Calculated properties

Q: What does PBEsol give for CaMnCoP2 [I-4m2]?
A: The volume of the conventional unit cell (Z = 2) is 141.2 Å³ and the volume per atom is 14.12 Å³.

Task: estimate the LDA result for Hf3BN2 [Immm].
Answer: volume of the conventional unit cell 141.8 Å³ and number of atoms in the cell 12

Task: estimate the r2SCAN+U result for Li4Fe3F12 [C2].
Answer: volume of the conventional unit cell (38 atoms) 392.9 Å³

Task: estimate the rSCAN result for ZrNH [F-43m].
Answer: volume of the conventional unit cell 124.3 Å³, number of atoms in the cell 12 and volume per atom 10.36 Å³

Q: What does PBEsol give for nickel [Fm-3m]?
A: The volume of the conventional unit cell (4 atoms) is 41.53 Å³ and the volume per atom is 10.38 Å³.

Task: estimate the r²SCAN result for PdAuIn4 [P4/mmm].
Answer: volume of the conventional unit cell 136.0 Å³ and number of formula units Z 1

Task: estimate the r²SCAN result for AgAlSnSe4 [I-4].
Answer: volume of the conventional unit cell 382.5 Å³ and number of formula units Z 2

Task: estimate the r²SCAN result for Y2Mg3Ag4 [P-3m1].
Answer: volume of the conventional unit cell (Z = 1) 192.4 Å³ and volume per atom 21.38 Å³

Task: estimate the r²SCAN result for Sr8Fe3N8 [C2/m].
Answer: volume of the conventional unit cell (38 atoms) 714.0 Å³

Task: estimate the r2SCANh result for BeAl2S4 [Pnma].
Answer: volume of the conventional unit cell (Z = 4) 527.2 Å³ and volume per atom 18.83 Å³

Task: estimate the mBEEF result for Ga2Al4AsSb5 [P3m1].
Answer: volume of the conventional unit cell 336.9 Å³, number of formula units Z 1 and volume per atom 28.08 Å³

Q: What does PBEsol give for α-zirconium?
A: The volume of the conventional unit cell (2 atoms) is 44.75 Å³ and the volume per atom is 22.37 Å³.

Q: What does r²SCAN give for BaZnC2O6 [R-3m]?
A: The volume of the conventional unit cell (hexagonal axes, Z = 3) is 367.1 Å³.

Q: What does vdW-DF3-opt1 give for LaRhTe [F-43m]?
A: The volume of the conventional unit cell is 301.6 Å³ and the number of atoms in the cell is 12.

Q: What does r²SCAN give for NH4ZrSnF7 [Pmna]?
A: The volume of the conventional unit cell (Z = 4) is 635.0 Å³.

Task: estimate the PET-OMat-S (machine-learned potential) result for Ba4Ag3Al [Pmm2].
Answer: volume of the conventional unit cell 298.8 Å³, number of formula units Z 1 and volume per atom 37.35 Å³